Calculations on ScMn6Sn4Ge2 [P6/mmm] with r²SCAN yield an EFG V$_{zz}$ (Sc) of -1.88 ×10²¹ V/m², an EFG asymmetry parameter η at the Sc site of 0.11, an abs(C$_Q$) for Sc of 10.0 MHz, a frequency of the uppermost Sc NQR line of 2.15 MHz, an EFG V$_{zz}$ (Mn) of -4.76 ×10²¹ V/m² and an EFG asymmetry parameter η at the Mn site of 0.71.
Calculations on ordered SnSi$_{1.5}$Ge$_{0.5}$C$_2$ [#156] (under uniaxial strain of -0.5% in the [11$\bar{2}$0] direction) with r²SCAN yield a lowest zone-center optical phonon frequency (negative if imaginary) of 72.53 1/cm.